We ran r²SCAN+rVV10 on EuMg2Sb2 [P-3m1] and found that its distance to the convex hull is 0.0 meV/atom, its E_coh is 3.23 eV per atom, its calculated density is 5.07 g/cm3 and its formation energy E_f calculated with spin–orbit coupling (SOC) is -0.908 eV per atom.

We ran PBEsol + spin-orbit coupling on SnTaS2 [P63/mmc] and found that its highest phonon energy ħω_max is 49 meV.

When Ti2InC [R-3m] is calculated with r²SCAN, the formation energy with respect to competing phases is 29 meV/atom and the DOS at EF is 0.32 per eV per atom.

We ran r²SCAN with HSE06's shift on non-crystalline Ge44Sb25Te18Se13 (remark: a learned potential made the glass; this method failed a lab check: Tauc gap, between like materials) and found that its calculated Eg (Tauc) is 0.406 eV.

When Ca2AuN [Cmcm] is calculated with r²SCAN + spin-orbit coupling (remark: The undoped crystal's own electrons and holes change the coefficient by 10 μV/K or more up to 10²⁰ per cm³ at 300 K, up to 10²⁰ at 600 K and up to 10²¹ at 900 K, and the second set's often at heavier doping and lower temperature too. Those values, of which some even have their sign reversed, hang on the overlap, and on giving electrons and holes the same relaxation time. r2SCAN can close a real gap. HSE06 gives these bands no gap), the σcc/τ at zero doping and T = 300 K is 35 ×10¹⁸ per Ω m s, the σcc/τ at zero doping and T = 600 K is 43 ×10¹⁸ per Ω m s and the σcc/τ at zero doping and T = 900 K is 50 ×10¹⁸ per Ω m s.

When Bi(0001) on Li2SiO3(100) (lithium metasilicate structure) is calculated with r²SCAN+rVV10 (remark: this method failed a lab check: a work of adhesion's change between two substrates), the separation work is 0.22 J/m², the adhesion energy Wad (capped at twice the metal's surface energy) is 0.22 J/m² and the contact angle is 106 degrees.

When ScMo2Al [P4mm] is calculated with r²SCAN (remark: metallic, and in good metals electrons carry most of the heat), the Pugh's ratio B/G is 1.58, the longitudinal sound velocity vL is 6.35 km s⁻¹, the transverse elastic wave velocity vt is 3.72 km s⁻¹, the average elastic wave velocity vm is 4.13 km s⁻¹, the θD is 478 K and the κ_min is 1.2 W/(m·K).

We ran WC on a (11-20) film of SrIn2SnO6 (about 11 Å thick (on the ordered crystal's own axes)) and found that its valence band maximum below the vacuum level is 6.50 eV.

When 2H-CuCrO2 (-0.75% (0001) biaxial strain) is calculated with TM, the net spin moment is 0.75 μ_B/atom.

We ran r²SCAN on CaAu2Ga6 [P4/mmm] and found that its V/N is 19.1 Å³/atom.

When SrLaPt2 [P2_1/m] is calculated with r²SCAN, the C_abs/V of a small sphere in water (400–700 nm) is 12 μm²/μm³ and the C_abs/V of a small sphere in water (700–1350 nm) is 8.2 μm²/μm³.

We ran HSE on BeThN2 [Cmcm] and found that its calculated band gap Eg is 0.63 eV.

When Hf2ZrScNb4 [Cmm2] (superlattice with a 1 + 1 repeat) is calculated with GGA-PBEsol, the formation energy is 0.10 eV per atom.

When MgPt2Zn6 [C2/m] is calculated with r²SCAN, the N(EF) with SOC is 0.22 per eV per atom and the E_coh with spin-orbit coupling is 2.72 eV per atom.

When the (100) surface of Ti5Sb [C2/m] is calculated with r²SCAN, the E_vac − EF is 3.62 eV.

When Y4InC2S [P-6m2] is calculated with r²SCAN, the main component Vzz of the EFG tensor at S is 1.92 ×10²¹ V/m², the (Vxx − Vyy)/Vzz at the S site is 0.00, the magnitude of the S quadrupole coupling constant is 3.22 MHz and the max. NQR freq. (S) is 1.61 MHz.

When a sheet of VTeI [P2_1/m] (2-layer) is calculated with PBEsol+SOC, the net spin moment is 0.67 μ_B/atom.

When Ag2CdSnTe4 [I-42m] is calculated with LDA, the V/N is 32.3 Å³/atom.

When Zn2GeF8 [C2/m] is calculated with r²SCAN, the C11 is 143 GPa, the C12 is 36.7 GPa, the C13 is 62.3 GPa, the C22 is 197 GPa, the C23 is 37.8 GPa and the C33 is 133 GPa.

When La(SeO3)F [P2_1/c] is calculated with r²SCAN, the bulk modulus K is 63 GPa.

When AgMgAsO4 [I-4] is calculated with r²SCAN, the maximum squared thickness-shear coupling factor is 5.0 %, the maximum effective transverse piezoelectric stress constant of a clamped thin film is 0.32 C m⁻² and the energy-harvesting figure of merit FOM_max is 1.8 GPa.

When Ho2CuGe4O12 [P-1] is calculated with HSE (remark: 4f levels left out), the calculated smallest direct band-gap energy Eg,dir is 4.60 eV.

We ran r²SCAN on β-Li3N (remark: has imaginary modes; without LO-TO splitting) and found that its highest optical phonon frequency at Γ is 628 1/cm.

When electrons in SbS2 [C2/m] is calculated with HSE06 + spin-orbit coupling, the maximum PF/τ at room temperature with a Seebeck coefficient of at least 100 μV/K in magnitude is 11 ×10¹⁰ W/(m K² s).